Compound; Space group; Case; Functional; Remark; Result
Cs₃NbPo₄; I4̄3m, no. 217; -; r²SCAN+rVV10; -; "V_zz at the Cs nucleus -9.30 ×10²¹ V/m²; EFG asymmetry parameter η at the Cs site 0.00; magnitude of C_Q(Cs) 0.771 MHz; frequency of the uppermost Cs NQR line 0.165 MHz; V_zz at the Nb nucleus 0.00 ×10²¹ V/m²; V_zz at the Po nucleus 9.35 ×10²¹ V/m²"
MnP-type zirconium monotelluride; -; 600 K; r2SCAN; -; "median phonon mean free path for heat conduction 14 nm; median heat-carrier speed 2.3 km/s; median relaxation time τ of the heat carriers 5.4 ps"
ordered Bi₂S₀.₅Te₂.₅; P1, no. 1; As on the Te site (As_Te) (site 5 of 5), 1 in every 15 substituted; PET-OMat-S+D3(BJ) (machine-learned potential); -; substitutional energy 0.7 eV
scandium phosphide Sc₇P₃; P6₃mc, no. 186; neutral missing Sc atom (v_Sc) (site 1 of 3), 40-atom supercell; WC; -; N(E) within ~0.4 eV of E_F 1.046 states/eV per atom
rubidium phosphide RbP₅; Pmc2₁, no. 26; -; r²SCAN+rVV10; -; "smallest phosphorus–phosphorus separation d_min 2.14 Å; nearest-neighbour bond length d(Rb–P) 3.30 Å"
intermetallic NbRu₂Al; Fm3̄m, no. 225; ε = +1.6% along [001], all other strain components zero; PBEsol; -; "N(E) within ~0.2 eV of E_F 0.079 states/eV per atom; total energy per atom referenced to zero strain 4.713 meV per atom; uniaxial tensile stress (negative in compression) 6.487 GPa"
intermetallic Ba₈Zn₂In₃; P2/m, no. 10; -; r2SCAN; -; formation energy -0.3 eV atom⁻¹
thortveitite-type YDS; -; F on the O site (F_O), 4i Wyckoff site with reduced coordinates (0.38, 0, 0.71); r²SCAN with HSE06 band edges; -; FWHM at 300 K of the luminescence from hole capture by a centre of charge -1 0.77 eV
GaZn in contact with ZrO₂; -; -; r2SCAN; a learned potential made the glass; "vacuum work function of the electrode cleaved from the insulator 4.14 eV; work of adhesion W_ad for rigid separation 0.907 J/m2"
hafnium niobium silicide Hf₂Nb₃Si₄; P2₁/c, no. 14; -; r2SCAN; -; elastic tensor component C46 -1.8 GPa
silver thioarsenate; Pmn2₁, no. 31; neutral missing S atom (v_S), 2a position, fractional coordinates 0, 0.81, 0.15, sulfur-rich environment; r2SCAN; -; "defect formation energy without geometry optimisation 1.24 eV; total moment difference (final − initial) 0.0 μ_B"
intermetallic Mo₃Ir; Pm3̄n, no. 223; (210)-oriented surface; r2SCAN; -; E_surf 3.0 J/m2